{"formula": "Hg2P2Sr", "sg": "P-3m1", "xc": "r²SCAN", "ρ [g cm⁻³]": 7.507, "average nearest-neighbour interatomic distance [angstrom]": 2.712, "a-axis lattice constant [angstrom]": 4.373, "length of lattice vector c [angstrom]": 7.358, "average nearest-neighbor distance at the 12-coordinate Sr site [angstrom]": 3.353}
{"formula": "non-crystalline Al0.72Sr0.15B0.13O1.43", "xc": "r2SCAN+rVV10", "remark": "a learned potential made the glass", "mass density [g cm⁻³]": 3.153, "Young modulus [GPa]": 100.574, "mean cationic coordination number ⟨CN⟩": 4.471, "average bond distance [angstrom]": 1.923, "energy of formation from the elements [eV per atom]": -3.164}
{"formula": "non-crystalline Te0.73Sb0.14Ge0.13", "xc": "r2SCAN+rVV10", "remark": "a learned potential made the glass", "mass density [g cm⁻³]": 5.730, "Young modulus [GPa]": 22.980, "mean coordination number ⟨r⟩": 2.610, "average bond distance [angstrom]": 2.821, "energy of formation from the elements [eV per atom]": 0.049}
{"formula": "GeS2Sc4", "sg": "I41/amd", "xc": "r²SCAN", "ρ [g cm⁻³]": 3.81, "energy above the convex hull of competing phases [meV atom⁻¹]": 103, "cohesive energy [eV per atom]": 5.16, "D(E_F) [per eV per atom]": 0.60}
{"formula": "TiNb3Ni12", "sg": "Pmm2", "xc": "r²SCAN", "ρ [g cm⁻³]": 8.99, "energy above the convex hull of competing phases [meV atom⁻¹]": 16, "cohesive energy [eV per atom]": 5.30, "D(E_F) [per eV per atom]": 0.68}
{"formula": "non-crystalline Al0.52Si0.48O1.74", "xc": "r2SCAN+rVV10", "remark": "a learned potential made the glass", "mass density [g cm⁻³]": 2.641, "Young modulus [GPa]": 93.6, "mean cationic coordination number ⟨CN⟩": 4.18, "average bond distance [angstrom]": 1.717, "energy of formation from the elements [eV per atom]": -3.04}
{"formula": "Ge4S5", "sg": "I4/m", "xc": "r2SCAN+rVV10", "ρ [g cm⁻³]": 4.29, "energy above the convex hull of competing phases [meV atom⁻¹]": 145, "cohesive energy [eV per atom]": 3.70, "D(E_F) [per eV per atom]": 0.30}
{"formula": "samarium selenite", "sg": "P-1", "xc": "r²SCAN", "ρ [g cm⁻³]": 5.34, "energy above the convex hull of competing phases [meV atom⁻¹]": -30}
{"formula": "CGe3HfSi3", "sg": "Pmm2", "xc": "r²SCAN", "ρ [g cm⁻³]": 5.236, "average nearest-neighbour interatomic distance [angstrom]": 2.182, "a-axis lattice constant [angstrom]": 3.875, "b-axis lattice constant [angstrom]": 7.306, "length of lattice vector c [angstrom]": 5.518, "average nearest-neighbor distance at the 4-coordinate Hf site [angstrom]": 2.421}
{"formula": "GeK2Pt2", "sg": "C2/c", "case": "NSP calculation", "xc": "optB86b-vdW", "ρ [g cm⁻³]": 7.41, "D(E_F) [per eV per atom]": 0.272}
{"formula": "SrNi4P12", "sg": "Im-3", "xc": "r²SCAN", "ρ [g cm⁻³]": 4.64, "energy above the convex hull of competing phases [meV atom⁻¹]": 86, "cohesive energy [eV per atom]": 4.00, "D(E_F) [per eV per atom]": 0.36}
{"formula": "B4Ni", "sg": "R-3m", "xc": "r²SCAN", "ρ [g cm⁻³]": 4.65, "energy above the convex hull of competing phases [meV atom⁻¹]": 65, "cohesive energy [eV per atom]": 5.92, "D(E_F) [per eV per atom]": 0.16}
{"formula": "non-crystalline Sn0.38Ga0.31Zn0.23In0.08O1.57", "xc": "r2SCAN+rVV10", "remark": "a learned potential made the glass", "mass density [g cm⁻³]": 6.043, "Young modulus [GPa]": 118.220, "mean cationic coordination number ⟨CN⟩": 5.148, "average bond distance [angstrom]": 2.017, "energy of formation from the elements [eV per atom]": -1.798}
{"formula": "BaLi2Pt3", "sg": "P6/mmm", "xc": "r²SCAN", "ρ [g cm⁻³]": 11.33, "energy above the convex hull of competing phases [meV atom⁻¹]": -37, "cohesive energy [eV per atom]": 4.48, "D(E_F) [per eV per atom]": 0.23}
{"formula": "Al4SiZn", "sg": "I41/amd", "xc": "r²SCAN", "ρ [g cm⁻³]": 3.141, "average nearest-neighbour interatomic distance [angstrom]": 2.575, "a-axis lattice constant [angstrom]": 5.992, "length of lattice vector c [angstrom]": 11.86, "average nearest-neighbor distance at the 8-coordinate Zn site [angstrom]": 2.570}
{"formula": "MgNi4As3", "sg": "Imm2", "xc": "r2SCAN+rVV10", "ρ [g cm⁻³]": 7.15, "cohesive energy [eV per atom]": 4.21, "D(E_F) [per eV per atom]": 0.354}
{"formula": "B2 FeV", "xc": "r²SCAN", "ρ [g cm⁻³]": 7.01, "cohesive energy [eV per atom]": 4.72, "D(E_F) [per eV per atom]": 0.814}
{"formula": "RbLiC2", "sg": "P4/nmm", "xc": "r²SCAN", "ρ [g cm⁻³]": 2.62, "energy above the convex hull of competing phases [meV atom⁻¹]": 121, "cohesive energy [eV per atom]": 4.33}
{"formula": "B4MoRe3", "sg": "P-6m2", "xc": "r²SCAN", "ρ [g cm⁻³]": 13.61, "cohesive energy [eV per atom]": 6.88, "D(E_F) [per eV per atom]": 0.467}
{"formula": "AgTi", "sg": "Pm-3m", "xc": "PBEsol", "ρ [g cm⁻³]": 7.657, "average nearest-neighbour interatomic distance [angstrom]": 2.799, "a-axis lattice constant [angstrom]": 3.232, "average nearest-neighbor distance at the 8-coordinate Ag site [angstrom]": 2.799}
{"formula": "amorphous Ge81Al12Ti7 oxide", "xc": "r2SCAN+rVV10", "remark": "a learned potential made the glass", "mass density [g cm⁻³]": 3.601, "Young modulus [GPa]": 48.894, "mean cationic coordination number ⟨CN⟩": 4.103, "average bond distance [angstrom]": 1.761, "energy of formation from the elements [eV per atom]": -1.953}
{"formula": "CCr6Ga3N2", "sg": "P63/mcm", "xc": "r²SCAN", "ρ [g cm⁻³]": 6.66, "cohesive energy [eV per atom]": 4.23, "D(E_F) [per eV per atom]": 0.536}
{"formula": "Cu2S2Se2SnZn", "sg": "Pmn21", "xc": "r²SCAN", "ρ [g cm⁻³]": 5.17, "energy above the convex hull of competing phases [meV atom⁻¹]": 21, "cohesive energy [eV per atom]": 3.44}
{"formula": "Ca4Fe3O24Si8Zn", "sg": "P2", "xc": "r2SCAN+U", "ρ [g cm⁻³]": 3.69}
{"formula": "CuIn3Se5", "sg": "P1", "xc": "r2SCAN+rVV10", "ρ [g cm⁻³]": 5.55, "energy above the convex hull of competing phases [meV atom⁻¹]": 4, "cohesive energy [eV per atom]": 3.45}
{"formula": "Ba3V2O7", "sg": "I4/mmm", "case": "spins alternating (110) planes", "xc": "r²SCAN", "ρ [g cm⁻³]": 6.312, "average nearest-neighbour interatomic distance [angstrom]": 2.157}
{"formula": "NiO4Pd3", "sg": "Pnnm", "xc": "r2SCAN+U", "ρ [g cm⁻³]": 7.59, "energy above the convex hull of competing phases [meV atom⁻¹]": 32}
{"formula": "y-yttrium disilicate", "xc": "r²SCAN", "ρ [g cm⁻³]": 4.06, "energy above the convex hull of competing phases [meV atom⁻¹]": 6, "cohesive energy [eV per atom]": 6.91, "experiment": "Y2Si2O7 (phase not stated): density = 4.06 g/cm³"}
{"formula": "FeIn2Li2O5", "sg": "Cm", "xc": "r2SCAN+U", "ρ [g cm⁻³]": 5.88, "energy above the convex hull of competing phases [meV atom⁻¹]": 35}
{"formula": "CuPd6", "sg": "C2/m", "xc": "r²SCAN", "ρ [g cm⁻³]": 11.50, "average nearest-neighbour interatomic distance [angstrom]": 2.697, "a-axis lattice constant [angstrom]": 8.697, "b-axis lattice constant [angstrom]": 3.845, "length of lattice vector c [angstrom]": 6.127, "angle β between the conventional lattice vectors a and c [degrees]": 98.11}
{"formula": "lanthanum vanadite", "sg": "P21/c", "xc": "r2SCAN+U", "ρ [g cm⁻³]": 6.50}
{"formula": "amorphous Si78Al22 oxynitride with 62% N", "xc": "r2SCAN+rVV10", "remark": "a learned potential made the glass", "mass density [g cm⁻³]": 2.919, "Young modulus [GPa]": 184.942, "mean cationic coordination number ⟨CN⟩": 4.045, "average bond distance [angstrom]": 1.742, "energy of formation from the elements [eV per atom]": -1.740}